Calculated properties

crystal, space group, system, method, remark, result, measured
Cs4IrO4, C2/m, -, DFT-r2SCAN, -, isochoric heat capacity (50 K) 99.0 J/(mol K); isochoric heat capacity (100 K) 144.0 J/(mol K); isochoric heat capacity (200 K) 181.8 J/(mol K); isochoric heat capacity (298 K) 198.9 J/(mol K); isochoric heat capacity (600 K) 216.9 J/(mol K); isochoric heat capacity (1000 K) 221.4 J/(mol K), -
amorphous niobium hafnium tantalum oxide (Nb0.45Hf0.44Ta0.11O2.28), -, -, r2SCAN+rVV10, a learned potential made the glass, vibrational entropy at 300 K 2.36 k_B per atom; zero-point energy 70.8 meV/atom, -
Ni5PdTe8 (nickel palladium telluride), "F-43m, no. 216", -, DFT-r2SCAN, -, energy above hull 4 meV/atom; cohesive energy 3.49 eV/atom; states at Fermi level 0.53 per eV per atom; unenhanced Sommerfeld coefficient 17.5 mJ/(mol K²); density 7.55 g/cm³; formation energy with spin-orbit coupling -0.234 eV/atom, -
intermetallic MgFeIr2, "P4/mmm, no. 123", -, DFT-r2SCAN, -, energy above hull 5 meV/atom; cohesive energy 5.45 eV/atom; states at Fermi level 0.27 per eV per atom; unenhanced Sommerfeld coefficient 2.52 mJ/(mol K²); density 13.66 g/cm³; formation energy with spin-orbit coupling -0.280 eV/atom, -
CeAs2P3, P21/m, -, DFT-r2SCAN, -, energy above hull 12 meV/atom; cohesive energy 3.92 eV/atom; states at Fermi level 0.04 per eV per atom; unenhanced Sommerfeld coefficient 0.60 mJ/(mol K²); density 4.84 g/cm³, -
Ti8GaGe2 (titanium gallium germanide), "C2/m, no. 12", -, DFT-r2SCAN, -, energy above hull 76 meV/atom; cohesive energy 4.79 eV/atom; states at Fermi level 0.54 per eV per atom; unenhanced Sommerfeld coefficient 14.0 mJ/(mol K²); density 5.47 g/cm³, -
intermetallic Sr5RhAg, "P21/m, no. 11", -, DFT-r2SCAN, -, energy above hull 68 meV/atom; cohesive energy 2.60 eV/atom; states at Fermi level 0.53 per eV per atom; unenhanced Sommerfeld coefficient 8.82 mJ/(mol K²); density 3.90 g/cm³, -
HfH2Te, "R3m, no. 160", -, DFT-r2SCAN, -, isochoric heat capacity (50 K) 18.8 J/(mol K); isochoric heat capacity (100 K) 37.2 J/(mol K); isochoric heat capacity (200 K) 50.8 J/(mol K); isochoric heat capacity (298 K) 61.2 J/(mol K); isochoric heat capacity (600 K) 82.4 J/(mol K); isochoric heat capacity (1000 K) 92.4 J/(mol K), -
CuF3 (copper fluoride), "P6322, no. 182", -, DFT-r2SCAN, -, vibrational entropy (50 K) 3.2 J/(mol K); vibrational entropy (100 K) 15.6 J/(mol K); vibrational entropy (200 K) 49.2 J/(mol K); vibrational entropy (298 K) 78.8 J/(mol K); vibrational entropy (600 K) 141.2 J/(mol K); vibrational entropy (1000 K) 190.4 J/(mol K), -
intermetallic CrCo2, "Cm, no. 8", at 12 GPa, PBEsol+DMFT, -, electronic heat capacity coefficient γ 13.788 mJ/(mol K²), -
ordered Hf2.5Zr0.5C2, "C2/m, no. 12", -, "PBEsol, harmonic", -, ratio of the lowest phonon gap's upper edge to its lower (1 if there is no gap) by PBEsol 1.83; zero-point energy by PBEsol 58.4 meV per atom; vibrational entropy at 298 K by PBEsol 118.5 J/(mol K), -
LaZnAl, Ima2, -, DFT-r2SCAN, -, energy above hull 8 meV/atom; cohesive energy 3.47 eV/atom; states at Fermi level 0.29 per eV per atom; unenhanced Sommerfeld coefficient 2.04 mJ/(mol K²); density 5.55 g/cm³, -
intermetallic Y4Al3, "P6/mmm, no. 191", -, DFT-r2SCAN, -, energy above hull 105 meV/atom; cohesive energy 4.21 eV/atom; states at Fermi level 0.71 per eV per atom; unenhanced Sommerfeld coefficient 11.69 mJ/(mol K²); density 4.23 g/cm³, -
Sc3NiN (scandium nickel nitride), "Cmcm, no. 63", -, DFT-r2SCAN, -, energy above hull 90 meV/atom; cohesive energy 5.30 eV/atom; states at Fermi level 0.64 per eV per atom; unenhanced Sommerfeld coefficient 7.55 mJ/(mol K²); density 4.36 g/cm³, -
Ir3Sn7, Im-3m, -, "r2SCAN, harmonic, at constant volume", -, harmonic heat capacity at 298 K by r2SCAN 241 J/(mol K), -
intermetallic RuIr6Zn, "P4/mmm, no. 123", -, DFT-r2SCAN, -, energy above hull 35 meV/atom; cohesive energy 6.37 eV/atom; states at Fermi level 0.73 per eV per atom; unenhanced Sommerfeld coefficient 13.68 mJ/(mol K²); density 19.51 g/cm³; formation energy with spin-orbit coupling -0.057 eV/atom, -
L12 ZrAl3, Pm-3m, -, PET-OMAD-S (machine-learned potential), -, lowest optical phonon at the zone centre (negative if imaginary) 205.3 cm⁻¹; mean linear thermal expansion coefficient at 300 K 14.47 10⁻⁶/K; mean Grüneisen parameter at 300 K 1.870; heat capacity at constant pressure at 300 K 92.28 J/(mol K); entropy at 298.15 K 104.04 J/(mol K), "ZrAl3 (tetragonal, I4/mmm): linear thermal expansion coefficient 12.1 10⁻⁶/K"
intermetallic TiNbNi, "Fmmm, no. 69", -, DFT-r2SCAN, -, energy above hull 22 meV/atom; cohesive energy 5.50 eV/atom; states at Fermi level 0.86 per eV per atom; unenhanced Sommerfeld coefficient 6.09 mJ/(mol K²); density 7.33 g/cm³, -
intermetallic La2NiGa6, "Fm-3m, no. 225", -, DFT-r2SCAN, -, energy above hull 75 meV/atom; cohesive energy 3.89 eV/atom; states at Fermi level 0.34 per eV per atom; unenhanced Sommerfeld coefficient 7.20 mJ/(mol K²); density 7.09 g/cm³, -
TlCr2SnO8 (thallium chromium tin oxide), "C2/m, no. 12", -, r2SCAN+U, -, energy above hull 91 meV/atom; states at Fermi level 0.23 per eV per atom; unenhanced Sommerfeld coefficient 6.6 mJ/(mol K²); density 4.78 g/cm³; formation energy with spin-orbit coupling -1.627 eV/atom, -
intermetallic LaIr4Ga6, "P-6m2, no. 187", -, DFT-r2SCAN, -, energy above hull 34 meV/atom; cohesive energy 5.12 eV/atom; states at Fermi level 0.39 per eV per atom; unenhanced Sommerfeld coefficient 10.1 mJ/(mol K²); density 11.92 g/cm³; formation energy with spin-orbit coupling -0.611 eV/atom, -
YAl2, Fd-3m, -, "r2SCAN, harmonic, at constant volume", -, harmonic heat capacity at 298 K by r2SCAN 68.4 J/(mol K), -
Hf2N2S, P-3m1, -, PET-OMAD-S (machine-learned potential), -, lowest optical phonon at the zone centre (negative if imaginary) 118.4 cm⁻¹; mean linear thermal expansion coefficient at 300 K 6.796 10⁻⁶/K; thermal expansion coefficient across the c axis at 300 K 4.622 10⁻⁶/K; thermal expansion coefficient along the c axis at 300 K 11.15 10⁻⁶/K; mean Grüneisen parameter at 300 K 1.492; heat capacity at constant pressure at 300 K 98.85 J/(mol K), -
Sr3P (strontium phosphide), "Pnma, no. 62", -, r2SCAN+rVV10, -, energy above hull 81 meV/atom; cohesive energy 3.07 eV/atom; states at Fermi level 0.13 per eV per atom; unenhanced Sommerfeld coefficient 1.24 mJ/(mol K²); density 3.17 g/cm³, -
Ta3BC2, "I4/mmm, no. 139", -, DFT-r2SCAN, -, energy above hull 54 meV/atom; cohesive energy 8.25 eV/atom; states at Fermi level 0.30 per eV per atom; unenhanced Sommerfeld coefficient 4.26 mJ/(mol K²); density 14.02 g/cm³; formation energy with spin-orbit coupling -0.694 eV/atom, -
intermetallic La4CoBi2, "P21/m, no. 11", -, PBEsol+DMFT, -, electronic heat capacity coefficient γ 11.228 mJ/(mol K²), -
ordered Ga0.75Al0.25Sb, "P-43m, no. 215", -, r2SCAN+rVV10, -, vibrational entropy (50 K) 10.8 J/(mol K); vibrational entropy (100 K) 27.8 J/(mol K); vibrational entropy (200 K) 54.6 J/(mol K); vibrational entropy (298 K) 72.8 J/(mol K); vibrational entropy (600 K) 106.6 J/(mol K); vibrational entropy (1000 K) 131.8 J/(mol K), -
Mg3OsO6 (magnesium osmium oxide), "R-3, no. 148", -, DFT-r2SCAN, -, energy above hull 23 meV/atom; cohesive energy 5.24 eV/atom; states at Fermi level 0.32 per eV per atom; unenhanced Sommerfeld coefficient 7.6 mJ/(mol K²); density 5.52 g/cm³; formation energy with spin-orbit coupling -2.212 eV/atom, -
intermetallic CrRh9Pt2, "P4/mmm, no. 123", -, DFT-r2SCAN, -, energy above hull 34 meV/atom; cohesive energy 5.39 eV/atom; states at Fermi level 1.20 per eV per atom; unenhanced Sommerfeld coefficient 33.8 mJ/(mol K²); density 13.61 g/cm³; formation energy with spin-orbit coupling -0.074 eV/atom, -
intermetallic Pd4Co5Ni, "P-6m2, no. 187", -, PBEsol+DMFT, -, electronic heat capacity coefficient γ 296.1 mJ/(mol K²), -
IrRhZnGa, F-43m, -3% biaxial strain in the (110) plane, PBEsol+DMFT, -, electronic heat capacity coefficient γ 2.376 mJ/(mol K²), -
FeNi2Te4 (iron nickel telluride), "C2/m, no. 12", +3% equibiaxial strain in (001), PBEsol+DMFT, -, electronic heat capacity coefficient γ 25.130 mJ/(mol K²), -